Task: estimate the DFT-PBEsol result for As1 Te1 Ti1 (Immm, no. 71).
Answer: unit cell volume (12 atoms) 234.6 Å³

Task: estimate the DFT-r2SCAN result for Ac1 Cu1 O3 (Pm-3m, no. 221).
Answer: unit-cell volume 59.95 Å³, number of formula units Z 1 and volume per atom 11.99 Å³

Q: What does HSE12s give for Ge2 Sc1 (Cmcm, no. 63)?
A: The cell volume (Z = 4) is 219.7 Å³ and the volume per atom is 18.31 Å³.

Q: What does DFT-r2SCAN give for AlPO4 (C2/m)?
A: The unit cell volume is 465.1 Å³, the number of formula units Z is 8 and the volume per atom is 9.690 Å³.

Q: What does PBE+D3 give for K2 Te1 (Fm-3m, no. 225)?
A: The volume of the unit cell (Z = 4) is 541.7 Å³.

Task: estimate the DFT-PBE result for Cs2 I6 Te1 (Fm-3m, no. 225).
Answer: conventional cell volume (Z = 4) 1764 Å³

Task: estimate the r2SCAN+rVV10 result for Al(SO4)(OH) (C2/c).
Answer: volume of the conventional unit cell 302.7 Å³ and number of atoms in the cell 32

Task: estimate the DFT-r2SCAN result for Mo3 Ru2 W3 (P-4m2, no. 115).
Answer: unit-cell volume 122.6 Å³ and number of formula units Z 1

Task: estimate the DFT-PBEsol result for Si1 Ti1 Zn2 (P4/mmm, no. 123).
Answer: cell volume V 55.15 Å³ and number of atoms in the cell 4

Q: What does DFT (LDA) give for Ga5 In1 P3 Sb3 (P3m1, no. 156)?
A: The volume of the unit cell is 294.5 Å³, the number of atoms in the cell is 12 and the volume per atom is 24.54 Å³.

Q: What does DFT-r2SCAN give for As1 Ni1 Y1 (P6_3/mmc, no. 194)?
A: The conventional cell volume (Z = 2) is 108.8 Å³.

Task: estimate the DFT-r2SCAN result for V6SiAs (Pm-3).
Answer: cell volume V (8 atoms) 103.7 Å³

Task: estimate the MACE-MPA-0 (machine-learned potential) result for rock-salt PbS.
Answer: unit-cell volume 218.1 Å³ and number of atoms in the cell 8

Q: What does DFT-r2SCAN give for Cr1 Fe1 P2 (Pmn2_1, no. 31)?
A: The cell volume V (Z = 2) is 98.72 Å³ and the volume per atom is 12.34 Å³.

Task: estimate the DFT-r2SCAN result for Fe1 Pd6 Ti1 (P4/mmm, no. 123).
Answer: unit cell volume 116.7 Å³, number of atoms in the cell 8 and volume per atom 14.59 Å³

Q: What does PET-MAD-S 1.6 (machine-learned potential) give for Li3 O4 Ta1 (Pmn2_1, no. 31)?
A: The conventional cell volume is 178.8 Å³, the number of atoms in the cell is 16 and the volume per atom is 11.17 Å³.